DFT results

crystal & space group & method & absorption of a small sphere in water (400 to 700 nm) [μm²/μm³] & absorption of a small sphere in water (700 to 1350 nm) [μm²/μm³] \\
\hline
tetragonal YRhAg$_{2}$ & I4/mmm, No. 139 & DFT (r2SCAN) & 13 & 6.7 \\
monoclinic La$_{3}$Ru$_{2}$Al$_{3}$ & C2/m, No. 12 & DFT (r2SCAN) & 16 & 5.4 \\
tetragonal La$_{2}$Pt$_{4}$AlGe$_{3}$ & P$\bar{4}$m2, No. 115 & DFT (r2SCAN) & 21 & 7.6 \\
orthorhombic La$_{6}$ZnAl$_{5}$ & Cmmm, No. 65 & DFT (r2SCAN) & 13 & 3.2 \\
cubic Pa$_{2}$Ir$_{6}$B & Fm$\bar{3}$m, No. 225 & DFT (r2SCAN) & 8.4 & 4.0 \\
Zn3Cr4PaO12 & Im-3 & r2SCAN+U & 4.2 & 1.0 \\
orthorhombic Ca$_{2}$Cu$_{3}$Al$_{5}$ & Ibam, No. 72 & DFT (r2SCAN) & 23 & 4.6 \\
tetragonal La$_{6}$YAl & P4/mmm, No. 123 & DFT (r2SCAN) & 16 & 3.2 \\
Zr4Co3Al16 & P4/mmm & DFT (r2SCAN) & 14 & 4.6 \\
trigonal BaScPd$_{2}$Ga$_{2}$ & P$\bar{3}$m1, No. 164 & DFT (r2SCAN) & 26 & 5.4 \\
trigonal Sc$_{3}$Co$_{2}$ & P$\bar{3}$m1, No. 164 & DFT (r2SCAN) & 15 & 5.7 \\
hexagonal Ti$_{4}$SiN$_{2}$S & P$\bar{6}$m2, No. 187 & DFT (r2SCAN) & 19 & 5.0 \\
hexagonal LaCuIn & P$\bar{6}$2m, No. 189 & DFT (r2SCAN) & 17 & 4.6 \\
monoclinic MgGaSn$_{4}$ & P2$_{1}$/c, No. 14 & DFT (r2SCAN) & 6.0 & 1.6 \\
tetragonal MgHf$_{2}$Cu$_{2}$ & P4/mbm, No. 127 & DFT (r2SCAN) & 19 & 4.6 \\
tetragonal SrMg$_{2}$AuGa & I4mm, No. 107 & DFT (r2SCAN) & 25 & 5.9 \\
tetragonal La$_{2}$Au$_{4}$GaSi$_{3}$ & P$\bar{4}$m2, No. 115 & DFT (r2SCAN) & 15 & 7.9 \\
tetragonal Pd$_{3}$AgZn$_{12}$ & P4/mmm, No. 123 & DFT (r2SCAN) & 20 & 2.5 \\
rhombohedral CaMg$_{2}$Pd$_{2}$As$_{2}$ & R$\bar{3}$m, No. 166 & DFT (r2SCAN) & 17 & 6.6 \\
monoclinic MnRhS$_{4}$ & P2$_{1}$/c, No. 14 & DFT (r2SCAN) & 9.9 & 2.4 \\
orthorhombic CaLa$_{2}$Sn$_{5}$ & Cmcm, No. 63 & DFT (r2SCAN) & 14 & 4.0 \\
B2 TiOs & Pm-3m & DFT (r2SCAN) & 5.1 & 1.4 \\
hexagonal DyPdPb & P$\bar{6}$2m, No. 189 & DFT (r2SCAN) & 14 & 3.4 \\
Sc3Pt4In & Pmma & DFT (r2SCAN) & 29 & 3.7 \\
orthorhombic Zr$_{3}$C$_{2}$ & Fddd, No. 70 & DFT (r2SCAN) & 17 & 6.8 \\
Au5Zn2Al & Pbam & DFT (r2SCAN) & 16 & 2.8 \\
orthorhombic Nb$_{4}$AuAl & Cmmm, No. 65 & DFT (r2SCAN) & 13 & 3.9 \\
Y3CuAl5 & P-62m & DFT (r2SCAN) & 14 & 4.6 \\
trigonal La$_{3}$SbSe$_{2}$ & P$\bar{3}$m1, No. 164 & r2SCAN+rVV10 & 15 & 20 \\
ScZr2Ga & P4/mmm & DFT (r2SCAN) & 17 & 4.0 \\
rhombohedral LaMg$_{2}$Ag$_{2}$Sn$_{2}$ & R$\bar{3}$m, No. 166 & DFT (r2SCAN) & 11 & 4.7 \\
tetragonal VCuGe$_{2}$ & P4/nmm, No. 129 & DFT (r2SCAN) & 9.6 & 2.5 \\